Calculated properties

## SrPd3Rh4O12 (Im-3)
r2SCAN results
Bader partial charge averaged over Sr sites: 1.62 e
Bader partial charge averaged over Pd sites: 1.13 e
Bader partial charge averaged over Rh sites: 1.56 e
Bader partial charge averaged over O sites: -0.94 e

## BiSnSe2I (P2_1/m)
r²SCAN+rVV10 results
E_hull: 89 meV atom⁻¹
atomization energy per atom: 2.97 eV per atom
mass density: 5.43 g/cm³
ΔE_f with SOC: -0.335 eV per atom

## Ca7NbSi2N9 (P2_1/m), p-type transport
HSE06 + spin-orbit coupling results
maximum S²σ/τ at 300 K: 11 ×10¹⁰ W/(m K² s)
maximum S²σ/τ at 600 K: 20 ×10¹⁰ W/(m K² s)
maximum S²σ/τ at 900 K: 23 ×10¹⁰ W/(m K² s)

## 4H-SiC (P63mc), B on Si's site next to P on C's site
r2SCAN results
remark: B_Si–P_C(0) can rearrange into a lower defect
binding energy ((B_Si–P_C)^{0} formed from B_Si^{-} + P_C^{+}, energy cost of separating the pair): 1.64 eV

## Hf2Cr4Si5 (Ibam)
r2SCAN results
electron occupation of the 5d subshell per hafnium atom: 3.3
centre of gravity of the occupied Hf 5d states with respect to the Fermi energy: -3.20 eV
electron occupation of the 3d subshell per chromium atom: 5.3
centre of gravity of the occupied Cr 3d states with respect to the Fermi energy: -2.28 eV
electron occupation of the 3p subshell per silicon atom: 2.9
centre of gravity of the occupied Si 3p states with respect to the Fermi energy: -4.24 eV

## NaAu3SnTe4 (P-43m)
AM05+SOC results
remark: doubtful
density of electronic states g(E) within roughly 0.2 eV on either side of the Fermi level: 0.547 states/eV per atom

## KBaI2Br (P4/mmm), at 1.5 GPa
r2SCAN results
ΔH relative to Pmmm: 42.00 meV atom⁻¹

## La2CoSnO6 (C2/m)
r²SCAN+U results
d_NN(Sn–O): 2.05 Å
d_NN(Co–O): 2.07 Å
d_NN(La–O): 2.36 Å

## HgGaCl3 (P2_1)
r²SCAN+rVV10 results
electron density-of-states effective mass: 0.76 m0
effective density of states at the conduction band edge at 300 K: 1.6e+19 cm⁻³
energy offset of the second conduction band from the first: 0.66 eV
effective mass of holes: 2.3 m0
hole density-of-states effective mass: 4.7 m0
effective density of states in the valence band at 300 K: 2.5e+20 cm⁻³

## Ba5AgIn4 (P4/mmm)
r2SCAN results
unscreened plasma frequency: 3.70 eV
square root of the mean-square Fermi velocity: 5.38 ×10⁵ m/s
bulk resistivity × electron mean free path: 20.9 ×10⁻¹⁶ Ω m²
minimum unscreened plasma frequency: 3.02 eV
max. plasma freq.: 4.00 eV
ρ_0λ along the best axis: 17.0 ×10⁻¹⁶ Ω m²

## C12H12CaN2O8 (P2_1/c), Vac_O center, position 4e, fractional coordinates 0.46, 0.58, 0.28, with the crystal's decomposition phases as atomic reservoirs
r²SCAN+rVV10 with HSE06 band edges results
remark: Its formation energy is below zero at every Fermi level, so either the crystal takes up this defect in bulk, or a competing phase that would limit it isn't listed
ΔE_f(q = 0) with the Fermi energy at the VBM: -1.53 eV

## LaMn3Cr4O12 (Im-3)
r²SCAN+U results
Weiss constant θ: 93 K

## Zr3NbCu2 (P4/mmm), Vac_Cu^{0} center, 24 atoms per supercell, pure elements as reference
PBEsol results
formation enthalpy: 1.31 eV

## Ca4SmO(BO3)3 (Cm)
r2SCAN results
electron–LO-phonon coupling constant α_e: 3.05
electron polaron binding energy: 191 meV
electron-polaron mass m_pol: 1.3 m0
Fröhlich electron-phonon coupling parameter for holes: 6.15
average ħω_LO: 60 meV

## LaScIn4 (P6/mmm)
LDA results
formation energy from the elements: -0.48 eV per atom

## ordered SrPt2Sb0.5As1.5 (P-4m2)
r2SCAN results
Bader partial charge averaged over Sr sites: 1.45 e
Bader partial charge averaged over Pt sites: -0.79 e
Bader partial charge averaged over Sb sites: 0.41 e
Bader partial charge averaged over As sites: -0.05 e

## Rb3Tl3CdBr8 (R-3m)
HSE06 results
calculated bandgap: 4.19 eV

## WSe2 on CdI2
r²SCAN+rVV10 with HSE06 band edges results
remark: this method failed a lab check: barrier for holes
ΔE_v (bottom layer relative to the top layer): -1.434 eV

## orthorhombic SiAs2 (Pbam)
r²SCAN+rVV10 results
mass density: 4.23 g/cm³
signed distance to the hull of all other phases (positive above): -29 meV atom⁻¹
atomization energy per atom: 3.75 eV per atom
experiment: density = 4.3 g/cm³

## HgGa4P4Se (R3m), Li_Hg center
DD-RSH-CAM results
(0/-) charge transition level above the VBM: 0.05 eV
(0/-) charge transition level below the CBM: 1.70 eV

## rhombohedral BS
r²SCAN+rVV10 results
sum of the elastic compliance constants s11 and s12 at 0 K: 2.90 1/TPa
elastic compliance constant s13 at T = 0 K: -0.57 1/TPa
elastic compliance constant s33 at T = 0 K: 28.5 1/TPa

## Pt3Te4 (0001) grown on In2Se3 (10-10)
r²SCAN+rVV10 results
shortest interatomic distance across the interface: 2.78 Å
interface dipole (ID): -0.47 eV

## ZnInCl3 (P1)
rev-vdW-DF2 results
magnetization M: 0.00 μB/atom

## Mg5CdSe6 (Cm)
r2SCAN results
maximum zone-centre phonon frequency ω_max of the modelled cell: 303.1 cm^-1
ΔE_mix vs. F-43m CdSe and F-43m MgSe: 0.508 meV atom⁻¹